DFT results

Fe₅Pt₃ (C2/m, monoclinic)
functional: DFT (r2SCAN)
states at Fermi level with spin-orbit coupling: 0.74 per eV per atom
cohesive energy with spin-orbit coupling: 5.03 eV/atom

Ti2AuN (P63/mmc)
functional: DFT (r2SCAN)
states at Fermi level with spin-orbit coupling: 0.35 per eV per atom

milotaite (PdSbSe)
functional: DFT (r2SCAN)
states at Fermi level with spin-orbit coupling: 0.42 per eV per atom

AuCFeSc₂ (P4/mmm, tetragonal)
functional: DFT (r2SCAN)
states at Fermi level with spin-orbit coupling: 0.33 per eV per atom

AsBi₂Sc₅ (Pnma, orthorhombic)
functional: DFT (r2SCAN)
states at Fermi level with spin-orbit coupling: 0.71 per eV per atom

ordered PdTe₁.₅Se₀.₅ (C2/m, monoclinic)
functional: r2SCAN+rVV10
states at Fermi level with spin-orbit coupling: 0.43 per eV per atom

Sr2Zn2SnSi (P-6m2)
functional: DFT (r2SCAN)
states at Fermi level with spin-orbit coupling: 0.22 per eV per atom

LiZr3Ir4 (I4/mmm)
functional: DFT (r2SCAN)
states at Fermi level with spin-orbit coupling: 0.34 per eV per atom
cohesive energy with spin-orbit coupling: 6.28 eV/atom

Hf₄In₃N₃Y₂ (C2/c, monoclinic)
functional: DFT (r2SCAN)
states at Fermi level with spin-orbit coupling: 0.31 per eV per atom

ordered Ta₀.₅Nb₀.₅MoB₂ (Amm2, orthorhombic)
functional: DFT (r2SCAN)
states at Fermi level with spin-orbit coupling: 0.38 per eV per atom

La5Au2Ga (I4/mcm)
functional: DFT (r2SCAN)
states at Fermi level with spin-orbit coupling: 0.95 per eV per atom

Br₁₂Cs₄In₃Pu (Im3̄m, cubic)
functional: r2SCAN+rVV10
states at Fermi level with spin-orbit coupling: 0.07 per eV per atom

TaNb2B6 (P6/mmm)
functional: DFT (r2SCAN)
states at Fermi level with spin-orbit coupling: 0.32 per eV per atom
cohesive energy with spin-orbit coupling: 7.10 eV/atom

Br₂HPa (R3m, rhombohedral)
functional: r2SCAN+rVV10
states at Fermi level with spin-orbit coupling: 0.05 per eV per atom

Au₂GePdSr (Imm2, orthorhombic)
functional: DFT (r2SCAN)
states at Fermi level with spin-orbit coupling: 0.42 per eV per atom

In₃IrZr₁₂ (P4/mmm, tetragonal)
functional: DFT (r2SCAN)
states at Fermi level with spin-orbit coupling: 0.95 per eV per atom